First-principles data

Task: estimate the r2SCAN result for ordered Hf0.5Ti0.5Pd3 in P4/mmm.
Answer: 5d-projected local density of states at the Fermi level per eV per hafnium atom 0.066, 3d-projected local density of states at the Fermi level per eV per titanium atom 0.95 and 4d-projected local density of states at the Fermi level per eV per palladium atom 0.040

Q: What does r2SCAN give for AuTi6As2 in P-62m?
A: The 3d-projected local density of states at the Fermi level per eV per titanium atom is 0.86, the 5d-projected local density of states at the Fermi level per eV per gold atom is 0.12, the 4s-projected local density of states at the Fermi level per eV per arsenic atom is 0.004 and the 4p-projected local density of states at the Fermi level per eV per arsenic atom is 0.049.